DFT results

c-In2O3, germanium-nitrogen pair (GeIn–NO) by DFT (r2SCAN) (remark: the host may rearrange around Ge_In–N_O(+5); Ge_In–N_O(+5) may not be converged) => association energy (isolated defects minus complex) for (Ge_In-N_O)⁵⁺ from Ge_In⁺ + N_O⁴⁺ -1.05 eV
zinc blende ZnS in F-43m, chlorine-vacancy pair (ClS–VZn) by hybrid DFT (HSE06) => association energy (isolated defects minus complex) for Fermi energy at mid-gap 1.49 eV, association energy (isolated defects minus complex) for Fermi energy at the conduction band edge 1.49 eV, association energy (isolated defects minus complex) for neutral pair from neutral constituents 3.49 eV
InGaZnO4 in P2/m, lithium-tungsten pair (LiZn–WIn), chemically ordered alloy by hybrid DFT (HSE06) => association energy (isolated defects minus complex) for (Li_Zn-W_In)⁺ from Li_Zn⁻ + W_In²⁺ 0.75 eV, association energy (isolated defects minus complex) for (Li_Zn-W_In)⁰ from Li_Zn⁻ + W_In⁺ 0.37 eV
α-quartz SiO2, hafnium-potassium pair (Hf_Si–K_i) by hybrid DFT (HSE06) => association energy (isolated defects minus complex) for (Hf_Si-K_i)⁺ from Hf_Si⁰ + K_i⁺ 0.27 eV
diamond-cubic Ge in Fd-3m, Sb on Ge's site next to interstitial H by hybrid DFT (HSE06) => association energy (isolated defects minus complex) for (Sb_Ge-H_i)⁰ from Sb_Ge⁺ + H_i⁻ 0.85 eV
monoclinic HfO2 in P21/c, titanium-oxygen pair (Ti_Hf–O_i) by DFT (r2SCAN) => association energy (isolated defects minus complex) for (Ti_Hf-O_i)²⁺ from Ti_Hf⁰ + O_i²⁺ 0.44 eV, association energy (isolated defects minus complex) for (Ti_Hf-O_i)⁺ from Ti_Hf⁰ + O_i⁺ 0.31 eV, association energy (isolated defects minus complex) for (Ti_Hf-O_i)⁰ from Ti_Hf⁰ + O_i⁰ 0.07 eV, association energy (isolated defects minus complex) for (Ti_Hf-O_i)²⁻ from Ti_Hf⁰ + O_i²⁻ 0.27 eV, association energy (isolated defects minus complex) for (Ti_Hf-O_i)³⁻ from Ti_Hf⁻ + O_i²⁻ -0.04 eV, association energy (isolated defects minus complex) for (Ti_Hf-O_i)⁴⁻ from Ti_Hf²⁻ + O_i²⁻ -0.28 eV
cubic Sc2O3, silicon-vacancy pair (SiSc–VSc) by PBE0 (remark: the host may rearrange around Si_Sc–v_Sc(+1)) => association energy (isolated defects minus complex) for (Si_Sc-V_Sc)⁺ from Si_Sc⁺ + V_Sc⁰ 1.11 eV
rhombohedral LaAlO3 in R-3c, hafnium-vacancy pair (HfAl–VO) by hybrid DFT (HSE06) => association energy (isolated defects minus complex) for (Hf_Al-V_O)³⁺ from Hf_Al⁺ + V_O²⁺ -1.04 eV, association energy (isolated defects minus complex) for (Hf_Al-V_O)²⁺ from Hf_Al⁺ + V_O⁺ -0.36 eV, association energy (isolated defects minus complex) for (Hf_Al-V_O)⁺ from Hf_Al⁺ + V_O⁰ 0.08 eV
sinoite (Si2N2O), fluorine-hydrogen pair (F_O–H_i) by hybrid DFT (HSE06) => association energy (isolated defects minus complex) for (F_O-H_i)²⁺ from F_O⁺ + H_i⁺ -0.91 eV, association energy (isolated defects minus complex) for (F_O-H_i)²⁻ from F_O⁻ + H_i⁻ 0.19 eV
Si, tellurium-chlorine pair (Te_Si–Cl_i) by hybrid DFT (HSE06) => association energy (isolated defects minus complex) for (Te_Si-Cl_i)⁺ from Te_Si⁰ + Cl_i⁺ 1.17 eV
beta-Ga2O3 in C2/m, In on Ga's site next to Zr on Ga's site by PBE0 => association energy (isolated defects minus complex) for (In_Ga-Zr_Ga)⁺ from In_Ga⁰ + Zr_Ga⁺ 0.00 eV
hexagonal GeO2, germanium–oxygen divacancy (VGe–VO) by hybrid DFT (HSE06) (remark: the host may rearrange around v_Ge–v_O(0); v_Ge–v_O(0) may not be converged; v_Ge–v_O can rearrange into a lower defect; v_Ge can rearrange into a lower defect) => association energy (isolated defects minus complex) for (V_Ge-V_O)⁰ from V_Ge⁰ + V_O⁰ 3.80 eV